When Sr<sub>2</sub>MnSi<sub>2</sub>O<sub>7</sub> [P-42<sub>1</sub>m] is calculated with r2SCAN meta-GGA, the unit cell volume (Z = 2) is 340.8 Å³. When Na2HfMn2As2O2 [I4/mmm] is calculated with r2SCAN meta-GGA, the unit cell volume is 293.2 Å³ and the number of atoms in the cell is 18. We ran r²SCAN+U on Cu<sub>3</sub>WO<sub>5</sub> [Pc] and found that its unit cell volume (18 atoms) is 239.2 Å³ and its volume per atom is 13.29 Å³. We ran SevenNet-0 (machine-learned potential) on GaInN<sub>2</sub> [C2/m] and found that its unit cell volume is 281.5 Å³ and its number of formula units Z is 6. We ran r2SCAN meta-GGA on Ag<sub>3</sub>Pt [Pm-3m] and found that its unit cell volume (Z = 1) is 66.88 Å³ and its volume per atom is 16.72 Å³. When K<sub>2</sub>Pd<sub>3</sub>O<sub>4</sub> [Fddd] is calculated with r²SCAN+rVV10, the unit cell volume (Z = 8) is 1179 Å³. We ran DFT (PBEsol) on Zn<sub>5</sub>S<sub>4</sub>Se [I-4m2] and found that its unit cell volume (20 atoms) is 396.7 Å³. We ran PET-OMat-S (machine-learned potential) on A15 Mo3Ga [Pm-3n] and found that its unit cell volume (Z = 2) is 121.9 Å³. When Nb2C [Pnma] is calculated with HSE06 hybrid DFT, the unit cell volume is 166.1 Å³, the number of formula units Z is 4 and the volume per atom is 13.84 Å³. When NbPt<sub>6</sub>Ga [P4/mmm] is calculated with WC, the unit cell volume is 122.0 Å³, the number of formula units Z is 1 and the volume per atom is 15.26 Å³. When LiNi<sub>4</sub>As<sub>2</sub> [P4<sub>2</sub>/mnm] is calculated with r2SCAN meta-GGA, the unit cell volume (14 atoms) is 182.3 Å³ and the volume per atom is 13.02 Å³. We ran HSE06+D3 on pyrophyllite dehydroxylate (Al<sub>2</sub>Si<sub>4</sub>O<sub>11</sub>) and found that its unit cell volume (17 atoms) is 222.2 Å³. When Zr<sub>2</sub>Co [I4/mcm] is calculated with HSE03, the unit cell volume is 219.4 Å³ and the number of formula units Z is 4. We ran r2SCAN meta-GGA on FeCo5Zn2 [I4/mmm] and found that its unit cell volume is 184.5 Å³ and its number of formula units Z is 2. We ran DFT (PBEsol) on Cd<sub>2</sub>TiSnO<sub>6</sub> [R3] and found that its unit cell volume (hexagonal axes, Z = 3) is 370.9 Å³. We ran PET-MAD-S 1.6 (machine-learned potential) on In2PSb [P-4m2] and found that its unit cell volume (4 atoms) is 120.2 Å³. We ran r²SCAN+SOC on Sr<sub>2</sub>CaSbBr<sub>2</sub>Cl [P4/mmm] and found that its unit cell volume is 247.8 Å³ and its number of atoms in the cell is 7. When berndtite (SnS<sub>2</sub>) [P-3m1] is calculated with PBE+D3(BJ), the unit cell volume (Z = 1) is 67.55 Å³. We ran r2SCAN meta-GGA on TiNb2 [P-3m1] and found that its unit cell volume is 53.07 Å³ and its number of atoms in the cell is 3. We ran r2SCAN meta-GGA on chalcopyrite LiInTe<sub>2</sub> and found that its unit cell volume (16 atoms) is 533.2 Å³. When BAlNAs [R3m] is calculated with HSE06 hybrid DFT, the unit cell volume (hexagonal axes) is 298.8 Å³ and the number of formula units Z is 6. When CdHgZn2Te4 [I-4] is calculated with DFT (PBEsol), the unit cell volume (16 atoms) is 495.3 Å³. When SrAc<sub>2</sub>O<sub>4</sub> [I-42d] is calculated with r2SCAN meta-GGA, the unit cell volume (28 atoms) is 467.0 Å³. We ran PET-OMat-S+D3(BJ) (machine-learned potential) on H<sub>3</sub>Se<sub>2</sub> [P1] and found that its unit cell volume is 165.9 Å³ and its number of formula units Z is 2. When Nb<sub>5</sub>Cr<sub>4</sub>Ni<sub>4</sub>Ge [I4/mcm] is calculated with DFT (PBE), the unit cell volume (56 atoms) is 785.1 Å³. We ran PET-OMat-S (machine-learned potential) on W2AlN [P63/mmc] and found that its unit cell volume is 103.5 Å³, its number of formula units Z is 2 and its volume per atom is 12.93 Å³. We ran r2SCAN meta-GGA on Pb<sub>4</sub>P<sub>6</sub>N<sub>12</sub>S [I-43m] and found that its unit cell volume is 697.4 Å³, its number of atoms in the cell is 46 and its volume per atom is 15.16 Å³. When AlP [Aem2] is calculated with r²SCANh, the unit cell volume (24 atoms) is 520.8 Å³. We ran SOGGA on Sc<sub>2</sub>V<sub>2</sub>O<sub>7</sub> [C2/m] and found that its unit cell volume (Z = 2) is 276.4 Å³. When In<sub>2</sub>Se<sub>3</sub> [C2/m] is calculated with r²SCAN+rVV10, the unit cell volume is 521.0 Å³ and the number of formula units Z is 4. When Li<sub>8</sub>Co<sub>3</sub>RuO<sub>12</sub> [P3m1] is calculated with r²SCAN+U, the unit cell volume is 197.0 Å³ and the number of formula units Z is 1. When Nb<sub>3</sub>Co<sub>3</sub>GeSi<sub>2</sub> [P-6] is calculated with SevenNet-l3i5 (machine-learned potential), the unit cell volume is 124.8 Å³ and the number of formula units Z is 1.